Calculations on ZnPd2Ca (No. 166) with r²SCAN yield a distance to the convex hull of 80 meV/atom, a cohesive energy of 3.56 eV per atom, a N(E_F) of 0.35 per eV per atom, a band value of the electronic specific heat coefficient of 3.28 mJ/(mol K²) and a crystallographic density D_x of 6.75 g/cm³. With r²SCAN, we obtain for Zn5CoY6 (No. 71) a distance to the convex hull of 1 meV/atom, a cohesive energy of 3.41 eV per atom, a N(E_F) of 0.70 per eV per atom, a band value of the electronic specific heat coefficient of 19.8 mJ/(mol K²) and a crystallographic density D_x of 5.75 g/cm³. Calculations on Rh3MnSr2Ge4 (No. 115) with r²SCAN yield a distance to the convex hull of 131 meV/atom, a cohesive energy of 4.50 eV per atom, a N(E_F) of 0.66 per eV per atom, a band value of the electronic specific heat coefficient of 15.5 mJ/(mol K²) and a crystallographic density D_x of 7.21 g/cm³. Calculations on Y2NiRuAl (Imm2) with r²SCAN yield a distance to the convex hull of 0.0 meV/atom, a cohesive energy of 5.09 eV per atom, a N(E_F) of 0.59 per eV per atom, a band value of the electronic specific heat coefficient of 7.00 mJ/(mol K²) and a crystallographic density D_x of 6.24 g/cm³.